Calculations on the 119Sn Mössbauer spectrum of BiSn3Ta12 [Pmmm] with r2SCAN yield a site-averaged isomer shift δIS (CaSnO3 or SnO2 reference) of 1.24 mm/s. Calculations on the 119Sn Mössbauer spectrum of Au4Zn2Sn3 [C2/m] with r2SCAN yield a site-averaged isomer shift δIS (CaSnO3 or SnO2 reference) of 2.65 mm/s. With r2SCAN, we obtain for the 119Sn Mössbauer spectrum of Sn3Sr2Ge [Pmm2] a site-averaged isomer shift δIS (CaSnO3 or SnO2 reference) of 2.26 mm/s. Calculations on the 119Sn Mössbauer spectrum of Sn6Rh4La [I-42m] with r2SCAN yield a site-averaged isomer shift δIS (CaSnO3 or SnO2 reference) of 1.87 mm/s.